First-principles data

Zn8Ta [I4/mmm, no. 139] was studied in r²SCAN, where its unscreened free-electron (Drude) plasma energy equals 4.96 eV, its lowest principal unscreened plasma frequency equals 4.84 eV, its lowest bulk plasmon energy equals 13.75 eV, its total solar absorptance of an opaque surface equals 39 %, its VLT (10 nm film) equals 14 % and its spectral extent of optical hyperbolicity equals 0.00 eV.
MoWVGe6 [Fmm2, no. 42] was studied in PBEsol, where its V/N equals 14.7 Å³/atom.
Within r²SCAN, Ca2PtGaO6 [R-3] (at 12 GPa) (remark: without LO-TO splitting) is found to have a highest optical phonon frequency at Γ of 813 cm^-1.
The Li_{Mg} defect in Mg2SrSb2 [P-3m1, no. 164] was studied in r2SCAN+rVV10 with HSE06 band edges, where its ε(0/1−) − E_v equals 0.04 eV and its E_c − ε(0/1−) equals 1.47 eV.
Within N12, RbZnAs [P4/nmm] is found to have a bulk modulus B_0 of 15 GPa.
Within HSE06, C8HF7N2 [P32, no. 145] is found to have a calculated minimum direct band gap of 4.23 eV and a calculated energy gap including spin-orbit interaction of 4.23 eV.
Within HSE06+D3(BJ), PtSSe [C2/m, no. 12] ((100) in-plane biaxial strain of -1.2%) is found to have a V/N of 19.7 Å³/atom.
CoFe2B2 [Immm, no. 71] was studied in PBEsol+DMFT, where its largest persistent d-electron local moment in the paramagnet equals 0.916 μB, its max. instantaneous d moment equals 1.941 μB and its quasi-particle mass in units of the bare band mass equals 2.079.